According to r²SCAN + SOC, hole-type charge carriers in rhombohedral Er1 Se2 Tl1 (R-3m, rhombohedral) has a maximum PF/τ at room temperature of 2.4 ×10¹⁰ W/(m K² s), a maximum PF/τ at 600 K of 6.7 ×10¹⁰ W/(m K² s) and a maximum PF/τ at 900 K of 12 ×10¹⁰ W/(m K² s).
At the r²SCAN level, tetragonal Co5 Fe1 (P4/mmm, tetragonal) shows a shear modulus μ of 108 GPa and a Young's modulus of 276 GPa.
According to r²SCAN, monoclinic C3 S3 Ti4 Zr2 (C2/c, monoclinic) has a Bader partial charge averaged over Zr sites of 1.85 e, a Bader partial charge averaged over Ti sites of 1.65 e, a Bader partial charge averaged over C sites of -2.09 e and a Bader partial charge averaged over S sites of -1.33 e.
According to r²SCAN+rVV10, CuRe2O8·4H2O (P-1) has an electron density-of-states effective mass of 17 mₑ, an electron effective density of states (Nc) at room temperature of 1.8e+21 per cm³, a spacing of the two lowest conduction bands in the spin channel of the CBM of 1.31 eV, an energy of the opposite-spin conduction band minimum above the CBM of 1.36 eV, an effective mass of a hole (m*h) of 25 mₑ and a mdh* of 12 mₑ.
According to r²SCAN+rVV10, triclinic C18H20N2O4S2 (P-1, triclinic) has a me* (15° from [110]) of 1.4 mₑ, a me* (22° from [1−10]) of 4.0 mₑ and a conduction-band effective mass at 3° from the normal to the (001) plane of 20 mₑ.
At the r²SCAN level, the complex formed by a substitutional Hf impurity at the Si site and a substitutional Al impurity at the Si site in quartz (SiO2) (P3221, trigonal) shows a (−1/0) CTL above the VBM of 0.95 eV.
At the r²SCAN+rVV10 level, BaTbAgS3 (C2/m) shows an average Bader volume per Ag atom of 21.1 Å^3, an average Bader volume per Ba atom of 25.6 Å^3, an average Bader volume per Tb atom of 16.1 Å^3 and an average Bader volume per S atom of 28.0 Å^3.
At the r²SCAN level, LaPdGa3Ge (I4mm) shows a density of states at the Fermi level of 0.35 per eV per atom.
According to r²SCAN+rVV10, monoclinic Cl4 I1 Li1 Pa1 (C2/m, monoclinic) has a nearest-neighbour bond length d(Li–Cl) of 2.29 Å, a nearest-neighbour bond length d(Pa–Cl) of 2.64 Å and a nearest-neighbour bond length d(Pa–I) of 3.11 Å.
At the HISS level, Nb2CSb MAX phase (P63/mmc) shows a minimum optical phonon frequency ω_min at the Γ point (imaginary modes negative) of 95.85 cm^-1.
At the SevenNet-0 (machine-learned potential) level, trigonal C2 Sc3 Se2 Y1 (P3m1, trigonal) shows a minimum optical phonon frequency ω_min at the Γ point (imaginary modes negative) of 79.90 cm^-1.
At the r²SCAN+rVV10 level, monoclinic Ge1 La6 Sb5 (C2/m, monoclinic) shows a C46 of 19.4 GPa.
At the r²SCAN+rVV10 level, monoclinic Be1 Cl5 Cs1 Pb1 (C2/c, monoclinic) shows a nearest-neighbour bond length d(Be–Cl) of 2.04 Å, a nearest-neighbour bond length d(Pb–Cl) of 2.74 Å and a nearest-neighbour bond length d(Cs–Cl) of 3.24 Å.
At the r²SCAN+U+rVV10 level, monoclinic Cd1 Cl5 Co1 Tl1 (C2/c, monoclinic) shows a conduction-band effective mass of 9.50 mₑ.
According to r²SCAN, La3ThV4O12 (Pm) has a maximum on-site magnetic moment of 1.70 μB, a saturation magnetization of 0.00 T and an energy of the lowest non-ferromagnetic order relative to the ferromagnetic state of -20 meV per magnetic atom.
At the r²SCAN with HSE06 band edges level, a substitutional K impurity at the Ba site in rhombohedral Ba3 O9 W2 (R-3c, rhombohedral) (in the growth limit that most favours this defect) shows a ΔEf(q = +1) with the Fermi energy at the VBM of 1.16 eV, a ΔEf(q = 0) with the Fermi energy at the VBM of 1.46 eV and a ΔEf(q = -1) with the Fermi energy at the VBM of 2.66 eV.
At the r²SCAN+D3(BJ) level, a neutral missing Pt atom (site 3 of 5) in trigonal Pt1 Se1 Te1 (P3m1, trigonal) (simulation box of 45 atoms) shows a D(E) averaged from about 0.4 eV below to about 0.4 eV above EF of 0.354 states/eV per atom.
At the r²SCAN+U level, a neutral missing O atom in stibivanite-2O (VSb2O5) (4c site (0.16, 0.25, 0.79), under O-rich conditions) shows a total magnetic moment change ΔM of 2 μB.
At the BEEF-vdW level, NH4Cl phase III shows a shear modulus (isotropic average) of 10.0 GPa, an E (polycrystalline average) of 25.5 GPa, a Poisson coefficient ν in the isotropic approximation of 0.272, an elastic tensor component C11 of 39.2 GPa, an elastic tensor component C12 of 8.3 GPa and an elastic tensor component C13 of 8.3 GPa.
At the r²SCAN with HSE06 band edges level, a missing K atom in triclinic K3Ge(OH)S3·H2O (P-1, triclinic) (2i site at (0.25, 0.74, 0.44)) (remark: further charges may be stable) shows a (−1/0) CTL above the VBM of 1.14 eV and a (−1/0) CTL below the CBM of 3.14 eV.
According to r²SCAN + SOC, hole-type charge carriers in orthorhombic Al1 N1 O1 Zn1 (Pmc21, orthorhombic) has a S (900 K, doping 1e+18 cm⁻³) of 761 μV K⁻¹, a S (900 K, doping 1e+19 cm⁻³) of 562 μV K⁻¹, a S (900 K, doping 1e+20 cm⁻³) of 366 μV K⁻¹ and a S (900 K, doping 1e+21 cm⁻³) of 182 μV K⁻¹.
At the r²SCAN shifted to the HSE06 gap level, hexagonal H1 Lu1 S1 (P-6m2, hexagonal) shows a calculated absorption onset energy minus bandgap of 0.68 eV, a direct absorption edge (α = 10 μm⁻¹) of 4.01 eV, a direct contribution to the absorption coefficient at 589 nm of 0.00 per μm and an ideal PCE at 0.5 μm absorber thickness (direct transitions only) of 3.4 %.
At the HSE06 level, the random-alloy phase of BN0.75P0.25 (P21/m, monoclinic) (remark: The cell didn't keep the structure that is given, since its atoms moved up to 1.9 Å from their sites and it was strained by 19%, so its values are those of a distorted form) shows a calculated Eg of 3.6 eV.
At the HSE06 + SOC level, an AlP/InGaP (In content 25%) heterostructure, coherently strained to (110)-oriented GaAs shows a band offset CBM(In0.25Ga0.75P) − CBM(AlP) of 0.345 eV, a band offset VBM(AlP) − VBM(In0.25Ga0.75P) of -0.495 eV, a calculated band gap of AlP of 2.049 eV and a calculated band gap of In0.25Ga0.75P of 1.899 eV.
According to r²SCAN, tetragonal Ge2 Mg1 Pt7 (1 1 6) (I4/mmm, tetragonal) (outermost layer 2 Pt, subsurface Ge) has a work function φ of 5.1 eV.
According to PBEsol, FePb4S2Te3 (I4mm) has an enthalpy of formation of -0.2 eV per atom.
According to mBJ, tetragonal Pb7 Se8 Sn1 (P4/mmm, tetragonal) has a calculated smallest valence-to-conduction band gap at the same k-point of 0.424 eV.
At the HSE06 level, trigonal Ba1 Ca2 Sb2 (10-10) (P-3m1, trigonal) (outermost layer half a plane of Ba, subsurface CaSb, from the bulk band edges) shows a surface ionization potential of 3.3 eV.
According to r²SCAN, monoclinic Cu1 Mg3 S5 Y1 (C2/m, monoclinic) has a shear modulus μ of 41 GPa and a Young's modulus of 106 GPa.
According to r²SCAN, tetragonal Hf2 Rh1 Si2 (P4/mbm, tetragonal) has a Si–Si nearest-neighbor distance of 2.40 Å, a nearest-neighbour bond length d(Rh–Si) of 2.43 Å and a nearest-neighbour bond length d(Hf–Si) of 2.69 Å.
At the PBEsol level, hexagonal Ge1 Re1 Ta1 (P-62m, hexagonal) shows a D(E) averaged from about 0.2 eV below to about 0.2 eV above EF of 0.538 states/eV per atom.
At the r²SCAN + SOC level, rhombohedral Au1 Bi1 S1 Se1 (R3m, rhombohedral) (remark: The undoped crystal's own electrons and holes change the coefficient by 10 μV/K or more up to 10¹⁹ per cm³ at 600 K and up to 10²⁰ at 900 K, and the second set's often at heavier doping and lower temperature too. Those values, of which some even have their sign reversed, hang on the gap, and on giving electrons and holes the same relaxation time. r2SCAN usually makes a gap too narrow. HSE06 gives these bands a gap of 0.71 eV) shows an intrinsic Seebeck coefficient at room temperature of -242 μV K⁻¹, an intrinsic Seebeck coefficient at 600 K of -89 μV K⁻¹ and an intrinsic Seebeck coefficient at 900 K of -36 μV K⁻¹.